First-principles data

Within DFT-r2SCAN, Mg2Rh9Zn (space group P4/mmm) is found to have a mean Bader charge (Mg) of 1.62 e, a mean Bader charge (Rh) of -0.42 e and a mean Bader charge (Zn) of 0.56 e.
Within SevenNet-l3i5 (machine-learned potential), Br₅K₂Ni (space group No. 107) is found to have a lowest optical phonon at the zone centre (negative if imaginary) of 26.43 cm⁻¹.
BaO₃V (space group No. 194) was studied in DFT-r2SCAN, where its shear modulus equals 54 GPa and its Young's modulus equals 141 GPa.
Within DFT-r2SCAN, CdCo₂Ge₂ (space group No. 164) is found to have a lowest optical phonon at the zone centre (negative if imaginary) of 110.7 cm⁻¹.
Al₅Co₆Ta (space group No. 65) was studied in DFT-r2SCAN, where its volume equals 12.0 Å³/atom.
Within DFT-r2SCAN, Ca2MgZnN (space group P4/mmm) is found to have a resistivity times mean free path along worst axis of 31.9 ×10⁻¹⁶ Ω m².
Within r²SCAN with HSE06 band edges, the potassium vacancy (V_K) in F₅H₄K (space group No. 88) (at the chemical potential limit most favorable to the defect) (remark: further charges may be stable) is found to have a formation energy with Fermi level at valence band top (charge 0) of 0.93 eV and a formation energy with Fermi level at valence band top (charge -1) of 4.87 eV.
CdRb₂Se₄Th (space group No. 10) was studied in DFT-PBEsol, where its static permittivity equals 16.5.
NbO₆Sr₂Zn (space group No. 12) was studied in DFT-r2SCAN, where its site moments (Zn) equals 0.15 μB.
Within DFT-r2SCAN, silver antimony diselenide (space group No. 166) is found to have a mean Bader charge (Ag) of 0.40 e, a mean Bader charge (Sb) of 0.99 e and a mean Bader charge (Se) of -0.69 e.
Mg₁₅Mn (space group No. 187) was studied in DFT-r2SCAN (remark: metallic, and in good metals electrons carry most of the heat), where its bulk over shear modulus equals 1.63, its longitudinal sound speed equals 6.12 km/s, its transverse sound speed equals 3.56 km/s, its mean sound speed equals 3.95 km/s, its Debye temperature equals 419 K and its minimum lattice thermal conductivity equals 0.94 W/(m K).
Within DFT-r2SCAN, Au₈CaPd₄ (space group No. 139) is found to have a bulk modulus of 127 GPa.
BaGeF6 (space group R-3m) (on the lattice of BaSiF6) was studied in HSE06+BSE, where its binding energy of the lowest direct exciton equals 2.217 eV, its energy of the lowest bright exciton equals 7.362 eV and its refractive index at 589 nm with excitons equals 1.581.
Au₂Ca₃In₄ (space group No. 12) was studied in DFT-r2SCAN, where its nearest neighbours (Au–In) equals 2.78 Å, its nearest neighbours (Ca–Au) equals 3.16 Å and its nearest neighbours (Ca–In) equals 3.21 Å.
Within BLYP, ilmenite NiTiO3 (space group R-3) (remark: not the ground state) is found to have a largest spin moment on one atom of 1.513 μB. Experimentally, it has an ordered moment of 2.3 μB (for Ni, neutron diffraction).
Within DFT-r2SCAN, BaGa₄Pd₂Rh (space group No. 166) is found to have a permittivity at 633 nm (ε1) of -3.9 and a permittivity at 633 nm (ε2) of 14.